{"compound": "hexagonal B2Rh6Sn5", "space_group": "P-62m", "method": "PBEsol+SOC", "highest phonon energy [meV]": 77}
{"compound": "rhombohedral CmHCl2", "space_group": "R3m", "system": "at 600 K", "method": "r2SCAN+rVV10", "median speed (heat carriers along the worst direction) [km/s]": 1.2, "median lifetime (heat carriers along the worst direction) [ps]": 23}
{"compound": "tetragonal InNb4Rh5", "space_group": "P4/mmm", "method": "r2SCAN", "nearest neighbours (Nb–Rh) [Å]": 2.75, "nearest neighbours (Rh–In) [Å]": 2.81}
{"compound": "Mg4AuGa", "space_group": "I422", "method": "PET-OMat-S (machine-learned potential)", "shear modulus (Hill average) [GPa]": 18.72, "Young's modulus (Hill average) [GPa]": 50.48, "elastic constant C11 [GPa]": 71.71, "elastic constant C12 [GPa]": 54.48, "elastic constant C13 [GPa]": 39.56, "elastic constant C33 [GPa]": 88.66}
{"compound": "FeB-type TiSi", "space_group": "Pnma", "system": "(210) surface", "method": "r2SCAN", "surface energy [J/m2]": 1.59}
{"compound": "triclinic C11H13NO3S", "space_group": "P-1", "method": "r2SCAN+SOC", "valence spin splitting [meV]": 0.00, "valence spin splitting coefficient α [eV Å]": 0.00, "conduction spin splitting [meV]": 0.00, "conduction spin splitting coefficient α [eV Å]": 0.00}
{"compound": "triclinic Al2Be2NP5Si2", "space_group": "P1", "method": "evGW0@r2SCAN", "computed band gap [eV]": 1.92}
{"compound": "monoclinic Ge5SeTe4", "space_group": "C2/m", "method": "r2SCAN+rVV10", "mean Bader charge (Ge) [e]": 0.48, "mean Bader charge (Te) [e]": -0.42, "mean Bader charge (Se) [e]": -0.68}
{"compound": "trigonal Al2AsBi3In2", "space_group": "P3m1", "method": "rev-vdW-DF2", "remark": "doubtful: it includes the strain energy of another functional's geometry", "formation energy [eV/atom]": 0.03}
{"compound": "Er(10-10) (P63/mmc) on BN(0001) (P63/mmc)", "method": "r2SCAN+rVV10", "shortest distance across [Å]": 2.50, "interface dipole [eV]": 1.14}
{"compound": "hexagonal InPdTm", "space_group": "P-62m", "method": "r2SCAN", "field gradient Vzz (In) [×10²¹ V/m²]": -5.95, "field gradient's asymmetry (In)": 0.64, "quadrupole coupling size (In) [MHz]": 111, "highest NQR line (In) [MHz]": 17.9}
{"compound": "antifluorite dimagnesium germanide", "system": "at 300 K", "method": "r2SCAN", "lattice thermal conductivity [W/(m K)]": 10, "isotopically pure lattice thermal conductivity [W/(m K)]": 11, "lattice thermal conductivity in 100 nm grains [W/(m K)]": 7.2, "lattice thermal diffusivity [mm²/s]": 5.6, "isochoric heat capacity [MJ/(m³ K)]": 1.78, "heat capacity weighted anharmonic linewidth percent of frequency": 1.2, "experiment": "thermal conductivity 13 W/(m K) (298 K, undoped)"}
{"compound": "Ba2Pt4AuSn3", "space_group": "P-4m2", "method": "r2SCAN", "plasma frequency [eV]": 4.21, "rms Fermi velocity [×10⁵ m/s]": 5.77, "resistivity times mean free path [×10⁻¹⁶ Ω m²]": 16.6, "lowest plasma frequency [eV]": 2.60, "highest plasma frequency [eV]": 4.81, "resistivity times mean free path along best axis [×10⁻¹⁶ Ω m²]": 12.7}
{"compound": "C9H24Cl2N2O", "space_group": "P-1", "method": "HSE06", "computed least direct gap [eV]": 6.92, "computed band gap with spin-orbit coupling [eV]": 6.91}
{"compound": "CaCuAl4", "space_group": "Cmcm", "method": "r2SCAN", "interband ε2 (3 eV)": 17, "interband ε2 (5 eV)": 4.4}
{"compound": "monoclinic LaSr5Te6", "space_group": "C2/m", "method": "r2SCAN+rVV10", "shear modulus [GPa]": 24.4, "Young's modulus [GPa]": 60.8, "Poisson ratio": 0.25, "density [g/cm³]": 5.14, "hydrostatic bulk modulus [GPa]": 40.2, "universal anisotropy index": 1.5}
{"compound": "PbZn3S4", "space_group": "P-43m", "method": "MACE-MPA-0+D3(BJ) (machine-learned potential)", "remark": "doubtful: the cell is unstable against strain in DFT", "elastic constant C11 [GPa]": 71.95, "elastic constant C12 [GPa]": 49.83, "elastic constant C44 [GPa]": -20.57}
{"compound": "monoclinic F7Na3Yb", "space_group": "Cm", "method": "r2SCAN", "electrons per atom (filled shells, Yb 5d)": 1.1, "band centre from the Fermi level (filled shells, Yb 5d) [eV]": -2.42, "electrons per atom (filled shells, Yb 4f)": 12.7, "band centre from the Fermi level (filled shells, Yb 4f) [eV]": -2.45, "electrons per atom (filled shells, F 2p)": 5.6, "band centre from the Fermi level (filled shells, F 2p) [eV]": -1.51}
{"compound": "monoclinic CuMnNaSe2", "space_group": "Cm", "system": "Pb_{Cu} center, 1 in 6", "method": "revM06", "computed widest gap near the Fermi level [eV]": 2.670, "computed gap between filled and empty levels [eV]": 2.670, "net spin moment of the cell [μB]": 1, "largest spin moment on one atom [μB]": 4.507}
{"compound": "(001)-oriented tetragonal Ac2NTe surface", "space_group": "P4/nmm", "method": "r2SCAN", "work function [eV]": 1.42}
{"compound": "tetragonal Se4Y5Zn", "space_group": "I4/m", "method": "Meep, on r2SCAN", "wire-grid extinction ratio at 365 nm [dB]": 9.8, "wire-grid transmittance at 365 nm [%]": 65}
{"compound": "orthorhombic Ca2GeSb2", "space_group": "Cmc21", "method": "HSE06", "computed smallest direct gap [eV]": 0.792}
{"compound": "1T-MnSe2", "space_group": "P-3m1", "method": "optB86b-vdW", "density of states within about 0.2 eV of the Fermi level [states/eV per atom]": 0.613, "mean Fermi velocity [10⁵ m/s]": 2.856, "spin polarisation near the Fermi level [%]": -26.91, "largest spin moment on one atom [μB]": 2.770, "experiment": "MnSe2 (pyrite, Pa-3): ordered moment 5 μB (for Mn)"}
{"compound": "tetragonal Lu2O2Sc", "space_group": "I4/mmm", "system": "on the lattice of Lu2BiO2", "method": "SevenNet-0 (machine-learned potential)", "longitudinal speed of sound in a polycrystal [km/s]": 2.850, "transverse speed of sound in a polycrystal [km/s]": 1.701, "elastic Debye temperature [K]": 207.9}